* Au2 O2 Sr1 (No. 141): LDA+U (remark: doubtful) average electronic part of the relative permittivity 7.585, zero-frequency electronic refractive index (directional average) 2.754
* ordered In0.5Al0.5Se (No. 2): PBEsol (remark: doubtful) average electronic part of the relative permittivity 10.74, zero-frequency electronic refractive index (directional average) 3.278
* ScSeF (Cmcm): PBEsol average electronic part of the relative permittivity 7.066, average lattice thermal conductivity at 300 K 3.600 W m-1 K-1, κl,avg (300 K, no isotope scattering) 3.629 W m-1 K-1, zero-frequency electronic refractive index (directional average) 2.658
* Rb2Ba2AsSb (P4mm): PBEsol (remark: doubtful) average electronic part of the relative permittivity 6.870, zero-frequency electronic refractive index (directional average) 2.621
* Al6As5Sb (P3m1): PBEsol (remark: doubtful) average electronic part of the relative permittivity 10.12, average lattice thermal conductivity at 300 K 33.00 W m-1 K-1, basal-plane (⊥ c) lattice thermal conductivity at T = 300 K 38.90 W m-1 K-1, κL,c(300 K) 21.20 W m-1 K-1, κl,avg (300 K, no isotope scattering) 33.21 W m-1 K-1, zero-frequency electronic refractive index (directional average) 3.181
* Na1 O2 Sb1 (No. 15): PBEsol (remark: doubtful) average electronic part of the relative permittivity 4.662, zero-frequency electronic refractive index (directional average) 2.159
* ordered Hf0.5Ti0.5O2 (No. 113): PBEsol average electronic part of the relative permittivity 6.154, zero-frequency electronic refractive index (directional average) 2.481, birefringence (ne − no) 0.141; vs experiment: Hf0.5Ti0.5O2 (orthorhombic, Pbcn): refractive index 2.2 (film, at 550 nm, annealed, XPS Hf:Ti 0.38:0.62)
* ordered Ga0.5Al0.5As (No. 26): PBEsol (remark: doubtful) average electronic part of the relative permittivity 11.31, zero-frequency electronic refractive index (directional average) 3.363